- Mn3 P1 (I4̄): r²SCAN energy above hull 24 meV/atom, cohesive energy 3.66 eV/atom, states at Fermi level 0.60 per eV per atom, unenhanced Sommerfeld coefficient 5.72 mJ/(mol K²), density 6.20 g/cm³ [experiment: density 6.753 g/cm³ (X-ray)]
- Ag3 Ba1 Sb2 (P3̄m1): r2SCAN+rVV10 energy above hull 89 meV/atom, cohesive energy 3.28 eV/atom, states at Fermi level 0.51 per eV per atom, unenhanced Sommerfeld coefficient 7.20 mJ/(mol K²), density 7.62 g/cm³, formation energy with spin-orbit coupling -0.399 eV/atom
- B4 Pu1 (P4/mbm): r²SCAN energy above hull 0.0 meV/atom, cohesive energy 6.21 eV/atom, states at Fermi level 0.30 per eV per atom, unenhanced Sommerfeld coefficient 3.50 mJ/(mol K²), density 9.33 g/cm³, formation energy with spin-orbit coupling -0.606 eV/atom [experiment: density 9.27 g/cm³ (tetragonal, theoretical density)]
- CaMg8Rh4 (I4/mmm): r²SCAN energy above hull 52 meV/atom, cohesive energy 3.25 eV/atom, states at Fermi level 0.37 per eV per atom, unenhanced Sommerfeld coefficient 11.2 mJ/(mol K²), density 4.47 g/cm³
- Al1 Ni5 (P6̄2m): r²SCAN energy above hull 57 meV/atom, cohesive energy 4.70 eV/atom, states at Fermi level 1.02 per eV per atom, unenhanced Sommerfeld coefficient 14.40 mJ/(mol K²), density 8.19 g/cm³
- Ir5 Mo2 Pd1 (Amm2): r²SCAN energy above hull 70 meV/atom, cohesive energy 6.62 eV/atom, states at Fermi level 0.65 per eV per atom, unenhanced Sommerfeld coefficient 12.32 mJ/(mol K²), density 18.09 g/cm³, formation energy with spin-orbit coupling -0.250 eV/atom
- As2 Mn1 Nb1 (Pnma): r²SCAN energy above hull 62 meV/atom, cohesive energy 4.41 eV/atom, states at Fermi level 0.26 per eV per atom, unenhanced Sommerfeld coefficient 2.44 mJ/(mol K²), density 7.41 g/cm³
- B2 Ga1 Ir5 Ti2 (P4/mbm): r²SCAN energy above hull 48 meV/atom, cohesive energy 6.75 eV/atom, states at Fermi level 0.36 per eV per atom, unenhanced Sommerfeld coefficient 8.6 mJ/(mol K²), density 14.82 g/cm³, formation energy with spin-orbit coupling -0.703 eV/atom
- LaMg2Sb2 (Cmcm): r2SCAN+rVV10 energy above hull 114 meV/atom, cohesive energy 3.43 eV/atom, states at Fermi level 0.29 per eV per atom, unenhanced Sommerfeld coefficient 3.40 mJ/(mol K²), density 5.36 g/cm³, formation energy with spin-orbit coupling -0.743 eV/atom
- Bi1 Se4 Sr3 (I4/mmm): r2SCAN+rVV10 energy above hull 79 meV/atom, cohesive energy 4.20 eV/atom, states at Fermi level 0.11 per eV per atom, unenhanced Sommerfeld coefficient 2.16 mJ/(mol K²), density 5.45 g/cm³, formation energy with spin-orbit coupling -1.823 eV/atom
- F5 O1 Tc1 Tl2 (Fmm2): r2SCAN+rVV10 energy above hull 83 meV/atom, cohesive energy 4.16 eV/atom, states at Fermi level 0.04 per eV per atom, unenhanced Sommerfeld coefficient 0.81 mJ/(mol K²), density 6.75 g/cm³, formation energy with spin-orbit coupling -2.047 eV/atom
- Co4 Y3 (Immm): r²SCAN energy above hull 22 meV/atom, cohesive energy 4.57 eV/atom, states at Fermi level 0.23 per eV per atom, unenhanced Sommerfeld coefficient 3.85 mJ/(mol K²), density 6.16 g/cm³
- N2 Ti3 (R3̄c): r²SCAN energy above hull 55 meV/atom, cohesive energy 6.35 eV/atom, states at Fermi level 0.39 per eV per atom, unenhanced Sommerfeld coefficient 4.65 mJ/(mol K²), density 5.12 g/cm³
- Co3Zn5 (Cmmm): r²SCAN energy above hull 65 meV/atom, cohesive energy 2.70 eV/atom, states at Fermi level 0.29 per eV per atom, unenhanced Sommerfeld coefficient 5.52 mJ/(mol K²), density 8.37 g/cm³
- Ni1 Pt1 Rh2 (P4/mmm): r²SCAN energy above hull 32 meV/atom, cohesive energy 5.34 eV/atom, states at Fermi level 1.03 per eV per atom, unenhanced Sommerfeld coefficient 9.68 mJ/(mol K²), density 14.13 g/cm³, formation energy with spin-orbit coupling -0.036 eV/atom
- LaAuN (P4/nmm): r²SCAN energy above hull 36 meV/atom, cohesive energy 5.06 eV/atom, states at Fermi level 0.27 per eV per atom, unenhanced Sommerfeld coefficient 1.89 mJ/(mol K²), density 10.54 g/cm³, formation energy with spin-orbit coupling -1.012 eV/atom
- Ca2 Co1 Ga2 (C2/m): r²SCAN energy above hull 99 meV/atom, cohesive energy 3.24 eV/atom, states at Fermi level 0.49 per eV per atom, unenhanced Sommerfeld coefficient 5.80 mJ/(mol K²), density 4.25 g/cm³
- Au4 Mg2 Pd3 (C2/m): r²SCAN energy above hull 45 meV/atom, cohesive energy 3.72 eV/atom, states at Fermi level 0.30 per eV per atom, unenhanced Sommerfeld coefficient 6.39 mJ/(mol K²), density 13.04 g/cm³, formation energy with spin-orbit coupling -0.461 eV/atom
- Ge2 Np1 Pd2 (I4/mmm): r²SCAN energy above hull 0.0 meV/atom, cohesive energy 4.78 eV/atom, states at Fermi level 0.52 per eV per atom, unenhanced Sommerfeld coefficient 6.15 mJ/(mol K²), density 10.55 g/cm³, formation energy with spin-orbit coupling -0.679 eV/atom
- Pd8 S1 Sb2 (C2/m): r²SCAN energy above hull 72 meV/atom, cohesive energy 4.04 eV/atom, states at Fermi level 0.35 per eV per atom, unenhanced Sommerfeld coefficient 9.2 mJ/(mol K²), density 10.44 g/cm³, formation energy with spin-orbit coupling -0.324 eV/atom
- Ca3 O7 Ru2 (P2/c): r²SCAN energy above hull 30 meV/atom, cohesive energy 5.46 eV/atom, states at Fermi level 0.28 per eV per atom, unenhanced Sommerfeld coefficient 7.8 mJ/(mol K²), density 4.95 g/cm³
- Au1 Ni1 Si2 Y1 (I4̄m2): r²SCAN energy above hull 49 meV/atom, cohesive energy 5.01 eV/atom, states at Fermi level 0.35 per eV per atom, unenhanced Sommerfeld coefficient 4.10 mJ/(mol K²), density 8.06 g/cm³, formation energy with spin-orbit coupling -0.723 eV/atom
- Au3 Ca2 Ga4 (Cmce): r²SCAN energy above hull 85 meV/atom, cohesive energy 3.40 eV/atom, states at Fermi level 0.40 per eV per atom, unenhanced Sommerfeld coefficient 8.46 mJ/(mol K²), density 8.91 g/cm³, formation energy with spin-orbit coupling -0.553 eV/atom
- B4 Zr3 (Immm): r²SCAN energy above hull 38 meV/atom, cohesive energy 6.85 eV/atom, states at Fermi level 0.41 per eV per atom, unenhanced Sommerfeld coefficient 6.79 mJ/(mol K²), density 6.20 g/cm³